## Ca10Bi4O3(1 0 3) slab in #139, outermost layer CaO, subsurface Ca and Ca
r2SCAN+rVV10 results
work function φ: 2.7 eV

## Zr on Ga2AsSb(001)
r2SCAN with HSE06 band edges results
remark: this method failed a lab check: a barrier's change between two contacts on one III–V crystal; this method failed a lab check: a barrier's change between two nitrides or other such compounds on Si or Ge
Schottky barrier height for electrons: 0.02 eV
Schottky barrier height for holes: 0.39 eV

## Mg2Rh4AlSn in #123
r2SCAN results
volume-normalised absorption cross-section of a small spherical particle in water over 400–700 nm: 18 μm²/μm³
volume-normalised absorption cross-section of a small spherical particle in water over 700–1350 nm: 5.7 μm²/μm³

## Zr3ZnN(1 3 0) slab in #63
r2SCAN+rVV10 results
work function φ: 3.8 eV

## body-centered tetragonal In(101)/cubic BaO(100) stack
r2SCAN+rVV10 results
remark: this method failed a lab check: work of separation
W_sep: 0.660 J/m²

## Cs2Ag2HfTe4 in #21
r2SCAN+rVV10 results
electron m* (∥ a): 0.43 m₀
electron effective mass along c: 0.58 m₀
me*[010]: 0.72 m₀

## CuInW2O8 in C2/c
r2SCAN results
copper electric field gradient (Vzz): 0.80 ×10²¹ V/m²
Cu quadrupolar asymmetry parameter ηQ: 0.89
absolute value of the nuclear quadrupole coupling constant of copper: 4.25 MHz
highest ν_NQR(Cu): 2.39 MHz
indium electric field gradient (Vzz): 4.53 ×10²¹ V/m²
In quadrupolar asymmetry parameter ηQ: 0.36

## α-NbO2 in #88, O-site vacancy (V_{O}), Wyckoff position 16f (0.12, 0.01, 0.26)
DD-RSH-CAM results
remark: further charges may be stable; The perfect crystal gains by a distortion that a defect or a carrier set off in another calculation, so it is probably unstable at 0 K, and these numbers are for the undistorted form
transition level ε(2−/−) measured from the VBM: 1.38 eV
transition level ε(2−/−) measured down from the CBM: 0.14 eV

## TaMnB4 in #191
r2SCAN results
reflectance at 450 nm: 48 %
reflectance at 550 nm: 51 %
reflectance at 633 nm: 50 %
reflectance at 650 nm: 51 %

## RbAuBr4 in #14, holes
r2SCAN + spin-orbit coupling results
remark: The undoped crystal's own electrons and holes change the coefficient by 10 μV/K or more up to 10¹⁸ per cm³ at 900 K, and the second set's often at heavier doping and lower temperature too. Those values hang on the gap, and on giving electrons and holes the same relaxation time. r2SCAN usually makes a gap too narrow; The holes are so heavy that they may hop rather than move in bands, which the calculation assumes
S (900 K, doping 1e+18 cm⁻³): 820 μV/K
S (900 K, doping 1e+19 cm⁻³): 643 μV/K
S (900 K, doping 1e+20 cm⁻³): 444 μV/K
S (900 K, doping 1e+21 cm⁻³): 246 μV/K

## HfSiC2 in R3m, +1.5% uniaxial strain along [0001]
HSE06 results
energy at which optical absorption first reaches 10 per micrometre: 2.348 eV
reflectivity at 589 nm: 31.18 %
n at 589 nm: 3.512
extinction coefficient at 589 nm: 0.229
n at 193 nm: 2.366
extinction coefficient at 193 nm: 1.655

## NaAgTlPO4 in #82, in the KNaTlPO4 lattice
WC results
mh* (harmonic average over directions): 2.117 m₀

## ZrV2Ga4 in #139
r2SCAN results
shortest Ga–Ga bond length: 2.54 angstrom
shortest V–V bond length: 2.61 angstrom
shortest Zr–Ga distance: 2.77 angstrom

## C22H18Ag4N4O8 in P-1
r2SCAN+rVV10 results
single-crystal elastic constant C24: 25.3 GPa
single-crystal elastic constant C25: 2.4 GPa
single-crystal elastic constant C26: -5.7 GPa
single-crystal elastic constant C34: 12.2 GPa
single-crystal elastic constant C35: 1.6 GPa
single-crystal elastic constant C36: -1.3 GPa

## Mg2SnSiAs4 in #82
r2SCAN results
electron band mass: 0.14 m₀

## CrPSe in #198
r2SCAN + spin-orbit coupling results
orbital contribution to the Cr magnetic moment with spins oriented along the a axis: -0.014 μ_B

## Ta3Au in #65
HSEsol results
computed VBM–CBM gap: 0.0 eV
measured: Ta3Au (A15, Pm-3n): band gap 0 eV (a metal, no gap)

## MgZr3N4 in Pm-3m, element: Mg
r2SCAN, harmonic results
RMS displacement of Mg along one axis at 298 K (r2SCAN): 0.068 angstrom

## cubic TiN(100)/fcc Pt(100) stack
r2SCAN+rVV10 results
W_sep: 3.08 J/m²
minimum distance across the interface d_min: 2.35 angstrom
contact potential difference: -3.05 eV

## LaAg2Si2 in #139
r2SCAN results
phonon energy ħω below which 50% of the resistivity ρ(77 K) arises: 12 meV

## Cs4B2S5 in #8
r2SCAN+rVV10 shifted to the HSE06 gap results
refractive index n at 27° from [100] (λ = 589 nm): 1.81
n(589 nm) at 33° from c: 1.93
RI at 589 nm (along b): 2.01

## CsKLi2ZrSe4 in #3
HSE06 results
average volume per atom: 31 Å³ per atom

## BeGeP2 in I-42d
LDA results
computed smallest direct gap: 1.055 eV

## TlNiAsBr6 in P312
r2SCAN+U+rVV10 results
valence-band hole effective mass within the ab plane: 2.0 m₀
c-axis hole effective mass: 1.7 m₀